K2TeI6 (P21/c) by r²SCAN+rVV10 shifted to the HSE06 gap → refractive index n (λ → ∞) 2.52, electronic contribution to the dielectric constant 6.37, index of refraction at 589 nm 3.07, optical birefringence (λ → ∞) 0.024, birefringence Δn at 589 nm 0.058, direct absorption onset at α = 1 μm⁻¹ 2.44 eV
Rb2BeBr4 (P21/m) by r²SCAN+rVV10 shifted to the HSE06 gap → refractive index n (λ → ∞) 1.71, electronic contribution to the dielectric constant 2.92, index of refraction at 589 nm 1.73, optical birefringence (λ → ∞) 0.005, birefringence Δn at 589 nm 0.006, V_d 41
RbHgTlTe (F-43m) by r²SCAN+rVV10 shifted to the HSE06 gap → refractive index n (λ → ∞) 3.17, electronic contribution to the dielectric constant 10.1, index of refraction at 589 nm 4.36, direct absorption onset at α = 1 μm⁻¹ 1.74 eV, calculated offset of the absorption onset above the band gap 0.00 eV, direct absorption onset at α = 10 μm⁻¹ 1.89 eV
beta-oxalic acid (C2H2O4) by r²SCAN+rVV10 shifted to the HSE06 gap → refractive index n (λ → ∞) 1.62, electronic contribution to the dielectric constant 2.64, index of refraction at 589 nm 1.64, optical birefringence (λ → ∞) 0.139, birefringence Δn at 589 nm 0.144, V_d 50
ZnNiTiO4 (Imma) by r²SCAN+U shifted to the HSE06 gap → refractive index n (λ → ∞) 2.16, electronic contribution to the dielectric constant 4.65, index of refraction at 589 nm 2.24, optical birefringence (λ → ∞) 0.141, birefringence Δn at 589 nm 0.169, V_d 19
Mg3PbCs4F12 (#166) by r²SCAN shifted to the HSE06 gap with spin–orbit coupling → refractive index n (λ → ∞) 1.54, electronic contribution to the dielectric constant 2.37, index of refraction at 589 nm 1.55, optical birefringence (λ → ∞) 0.002, birefringence Δn at 589 nm 0.002, V_d 59
MnNi3Mg3O8 (#166) by r²SCAN+U shifted to the HSE06 gap → refractive index n (λ → ∞) 2.02, electronic contribution to the dielectric constant 4.07, index of refraction at 589 nm 2.08, optical birefringence (λ → ∞) 0.026, birefringence Δn at 589 nm 0.027, V_d 22
NpCeN2Te (#107) by r²SCAN shifted to the HSE06 gap → refractive index n (λ → ∞) 3.57, electronic contribution to the dielectric constant 12.7, index of refraction at 589 nm 3.40, optical birefringence (λ → ∞) 0.356, birefringence Δn at 589 nm 0.317, direct absorption onset at α = 1 μm⁻¹ 1.39 eV
MgBa2C6O6N6 (#148) by r²SCAN shifted to the HSE06 gap → refractive index n (λ → ∞) 1.85, electronic contribution to the dielectric constant 3.44, index of refraction at 589 nm 1.89, optical birefringence (λ → ∞) 0.328, birefringence Δn at 589 nm 0.356, V_d 37
TiMnIrGe (F-43m) by r²SCAN shifted to the HSE06 gap → refractive index n (λ → ∞) 4.36, electronic contribution to the dielectric constant 19.0, index of refraction at 589 nm 5.30, direct absorption onset at α = 1 μm⁻¹ 2.01 eV, calculated offset of the absorption onset above the band gap 0.76 eV, direct absorption onset at α = 10 μm⁻¹ 2.50 eV
BiHgSrK (#216) by r²SCAN shifted to the HSE06 gap with spin–orbit coupling → refractive index n (λ → ∞) 4.80, electronic contribution to the dielectric constant 23.0, index of refraction at 589 nm 2.09, direct absorption onset at α = 1 μm⁻¹ 0.56 eV, calculated offset of the absorption onset above the band gap 0.00 eV, direct absorption onset at α = 10 μm⁻¹ 0.89 eV
Zn2PdCl8 (C2/m) by r²SCAN+rVV10 shifted to the HSE06 gap → refractive index n (λ → ∞) 2.45, electronic contribution to the dielectric constant 5.98, index of refraction at 589 nm 3.63, optical birefringence (λ → ∞) 0.396, birefringence Δn at 589 nm 1.262, direct absorption onset at α = 1 μm⁻¹ 2.18 eV
NpPbNa2S4 (#10) by r²SCAN shifted to the HSE06 gap → refractive index n (λ → ∞) 2.44, electronic contribution to the dielectric constant 5.95, index of refraction at 589 nm 2.64, optical birefringence (λ → ∞) 0.264, birefringence Δn at 589 nm 0.364, direct absorption onset at α = 1 μm⁻¹ 1.98 eV
PuO4C (#194) by r²SCAN shifted to the HSE06 gap → refractive index n (λ → ∞) 1.80, electronic contribution to the dielectric constant 3.25, index of refraction at 589 nm 1.84, optical birefringence (λ → ∞) 0.216, birefringence Δn at 589 nm 0.243, V_d 33
CdBaCs2I6 (#225) by r²SCAN+rVV10 shifted to the HSE06 gap → refractive index n (λ → ∞) 1.89, electronic contribution to the dielectric constant 3.58, index of refraction at 589 nm 1.96, V_d 19, direct absorption onset at α = 1 μm⁻¹ 3.81 eV, calculated offset of the absorption onset above the band gap 0.38 eV
InCs4AsCl12 (#123) by r²SCAN+rVV10 shifted to the HSE06 gap → refractive index n (λ → ∞) 1.84, electronic contribution to the dielectric constant 3.38, index of refraction at 589 nm 2.00, optical birefringence (λ → ∞) 0.021, birefringence Δn at 589 nm 0.341, direct absorption onset at α = 1 μm⁻¹ 1.84 eV